Calculated properties

formula, symmetry, functional, energy above hull [meV/atom], cohesive energy [eV/atom], density [g/cm³]
AlMgLa4, C2/m, r2SCAN meta-GGA, 44, 3.68, 5.16